With r2SCAN, we obtain for the copper gallium germanide CuGa3Ge (P3121) a conventional cell volume (15 atoms) of 253.3 Å³ and a volume per atom of 16.89 Å³. Calculations on the titanium indium oxide Ti3InO (Cmmm) with AM05 yield a cell volume V (Z = 4) of 296.8 Å³. Calculations on KCaInAs2 (I-4m2) with HSEsol yield a conventional cell volume (Z = 2) of 296.1 Å³. With rev-vdW-DF2, we obtain for V2CrS4Se2 (P3m1) a cell volume (Z = 1) of 162.7 Å³.